First-principles data

Q: What does GGA-PBEsol give for Mg2AsH in R-3m?
A: The volume of the unit cell (hexagonal axes, Z = 3) is 262.7 Å³ and the volume per atom is 21.89 Å³.

Task: estimate the GGA-PBE result for intermetallic Zr2Ni in No. 140.
Answer: cell volume 221.4 Å³ and number of atoms in the cell 12

Q: What does r²SCAN give for Cs4Rb6K4Si4Te3F24 in No. 166?
A: The volume of the unit cell (hexagonal axes, 135 atoms) is 3204 Å³.

Task: estimate the PET-OMat-S+D3(BJ) (machine-learned potential) result for Sc4Ga3N7 in Immm.
Answer: unit cell volume (Z = 2) 295.9 Å³ and volume per atom 10.57 Å³

Task: estimate the GGA-PBE result for IrCu5 in R-3m.
Answer: unit cell volume (hexagonal axes) 239.0 Å³ and number of atoms in the cell 18

Task: estimate the r²SCAN result for CaLuYO4 in Pnma.
Answer: unit-cell volume 374.1 Å³ and number of formula units Z 4

Task: estimate the r²SCAN result for Rb2BO2(OH) in Pnma.
Answer: volume of the unit cell 452.2 Å³ and number of atoms in the cell 28

Task: estimate the HSE result for intermetallic TiMo2Ga9 in No. 69.
Answer: unit-cell volume 722.2 Å³ and number of atoms in the cell 48

Q: What does GGA-PBEsol give for CO2 (carbon dioxide) in No. 180?
A: The volume of the conventional unit cell (9 atoms) is 72.87 Å³ and the volume per atom is 8.096 Å³.

Task: estimate the r²SCAN result for intermetallic Au3Bi in No. 59.
Answer: unit cell volume 168.2 Å³, number of formula units Z 2 and volume per atom 21.02 Å³

Task: estimate the HSE12s result for In2B3AsBi4 in No. 160.
Answer: unit cell volume (hexagonal axes, Z = 3) 732.3 Å³

Task: estimate the SevenNet-l3i5 (machine-learned potential) result for K2HfF6 (potassium hexafluorohafnate) in No. 15.
Answer: conventional cell volume 538.5 Å³ and number of formula units Z 4

Q: What does r²SCAN give for mixed-valence perovskite CsAuBr3?
A: The unit cell volume (Z = 4) is 699.8 Å³ and the volume per atom is 34.99 Å³.

Task: estimate the r2SCAN+U+rVV10 result for RbCuMnBr6 in C2.
Answer: volume of the conventional unit cell 581.8 Å³, number of formula units Z 2 and volume per atom 32.32 Å³

Task: estimate the HSE result for intermetallic Y3PtNi2 in No. 123.
Answer: unit cell volume (6 atoms) 119.5 Å³

Q: What does r²SCAN give for Zn2Si2SbAs3 in No. 5?
A: The unit cell volume is 365.9 Å³, the number of formula units Z is 2 and the volume per atom is 22.87 Å³.

Q: What does PET-OMAD-S (machine-learned potential) give for the mercury indium gallium telluride HgInGaTe4 in No. 82?
A: The cell volume V is 454.0 Å³, the number of formula units Z is 2 and the volume per atom is 32.43 Å³.

Q: What does GGA-PBEsol give for high-temperature clinoenstatite (magnesium metasilicate) in No. 15?
A: The conventional cell volume (Z = 8) is 434.1 Å³.

Q: What does PET-OMat-S (machine-learned potential) give for In5AlN6 in P31m?
A: The cell volume is 180.3 Å³ and the number of atoms in the cell is 12.

Task: estimate the GGA-PBEsol result for the cesium silver bromide CsAgBr2 in No. 166.
Answer: cell volume (hexagonal axes) 381.5 Å³ and number of formula units Z 3

Q: What does r2SCAN+rVV10 give for Th2CAs in No. 227?
A: The cell volume is 1468 Å³, the number of formula units Z is 16 and the volume per atom is 22.94 Å³.

Q: What does SevenNet-l3i5 (machine-learned potential) give for L12 titanium trialuminide in No. 221?
A: The cell volume V (Z = 1) is 62.92 Å³ and the volume per atom is 15.73 Å³.

Q: What does GGA-PBE give for Gd2HfO4Te in No. 123?
A: The cell volume is 130.1 Å³ and the number of formula units Z is 1.

Task: estimate the MACE-MPA-0 (machine-learned potential) result for the barium strontium titanium oxide Ba2SrTi3O9 in No. 156.
Answer: cell volume V (15 atoms) 196.5 Å³ and volume per atom 13.10 Å³